First-principles data

DFT (PBE) gives Fe2O3 (R-3c) a cell volume (hexagonal axes) of 263.2 Å³ and a number of formula units Z of 6. DFT (PBEsol) gives Ru3Co4Ni (Amm2) a unit cell volume (16 atoms) of 184.5 Å³. r2SCANh gives Sr2BeSb2 (P4_2/mcm) a cell volume V (10 atoms) of 300.9 Å³. PET-MAD-S 1.6 (machine-learned potential) gives CaPt (P2_13) a unit cell volume of 173.8 Å³ and a number of formula units Z of 4. PBE+D3(BJ) gives Sb4S3Te3 (P1) a cell volume of 278.8 Å³ and a number of formula units Z of 1. rev-vdW-DF2 gives rock-salt SrO a unit-cell volume (Z = 4) of 137.8 Å³ and a volume per atom of 17.22 Å³. vdW-DF2 gives FeIr2Ge (Fm-3m) a unit cell volume (Z = 4) of 246.4 Å³. PET-MAD-S 1.6 (machine-learned potential) predicts that In4SnC2S (P-6m2) has a cell volume of 147.7 Å³, a number of atoms in the cell of 8 and a volume per atom of 18.46 Å³.